Simulation summary

Crystal, Space group, Case, Method, Remark, Result
VWMo14, Cmmm, -, r²SCAN, -, average interband contribution to Im(ε) in the 800–2500 nm range 23
ThGaAl, P-6m2, -, r²SCAN, -, E_form -0.7 eV per atom
K2BaNpF8, I-4m2, -, r²SCAN+U, -, distance to the convex hull 3 meV atom⁻¹; density 4.77 g/cm3
bismuth niobate (BiNbO4), C2/c, holes in the valence band, HSE06+SOC, -, thermopower at 600 K for a doping level of 1e+18 cm⁻³ 683 uV/K; thermopower at 600 K for a doping level of 1e+19 cm⁻³ 485 uV/K; thermopower at 600 K for a doping level of 1e+20 cm⁻³ 291 uV/K; thermopower at 600 K for a doping level of 1e+21 cm⁻³ 113 uV/K
Ni15Zn4Ge (nickel zinc germanide), P4/mmm, -, r²SCAN, -, ρλ along the worst axis 16.9 ×10⁻¹⁶ Ω m²; charge-current spin polarization Pj 22 %
Cu2CrF6 (copper chromium fluoride), Pnnm, -, r²SCAN+U, -, magnetization M 0.2 Bohr magnetons per atom
Na2B12H12, P21/c, holes, r²SCAN+SOC, "The holes are so heavy that they may hop rather than move in bands, which the calculation assumes", thermopower at 300 K for a doping level of 1e+18 cm⁻³ 800 uV/K; thermopower at 300 K for a doping level of 1e+19 cm⁻³ 601 uV/K; thermopower at 300 K for a doping level of 1e+20 cm⁻³ 403 uV/K; thermopower at 300 K for a doping level of 1e+21 cm⁻³ 205 uV/K
R-3m RbLuSe2(0001) on P63/mmc MoTe2(0001), -, -, r²SCAN+rVV10, -, work of separation per unit area 0.268 J/m^2; shortest distance across the interface 3.62 Å; interface dipole barrier -2.64 eV
Cd3ZnSe4 (cadmium zinc selenide), P-4m2, -, GGA-PBEsol, -, lowest zone-centre optic mode frequency (negative when imaginary) 38.38 1/cm
CoGa2TiO6 (cobalt gallium titanium oxide), R3, -, r²SCAN+U shifted to the HSE06 gap, -, threshold energy for direct absorption of 1 per micrometer 3.86 eV; computed onset–gap separation (E_onset − E_gap) 0.07 eV; threshold energy for direct absorption of 10 per micrometer 4.12 eV; direct contribution to the absorption coefficient at 589 nm 0.00 per μm; theoretical maximum power conversion efficiency of a 0.5 μm thick solar cell from direct absorption 0.2 %
lithium aluminum nitride (Li3AlN2), Ia-3, "substitutional C on the N site, on the 24d position, fractional coordinates 0.22, 0, 0.25", r²SCAN with HSE06 band edges, -, (+/0) thermodynamic transition level above the valence band edge 0.99 eV; (+/0) thermodynamic transition level below the conduction band edge 3.16 eV; (0/−) thermodynamic transition level above the valence band edge 2.10 eV; (0/−) thermodynamic transition level below the conduction band edge 2.05 eV
rocksalt-derived Mg2NbN3, C2/m, -, r²SCAN, -, slope of Eg versus pressure -4.9 meV/GPa; computed band-gap deformation potential dE_g/d ln V 0.96 eV; computed direct-gap volume deformation potential aV 0.29 eV; bulk modulus B 195 GPa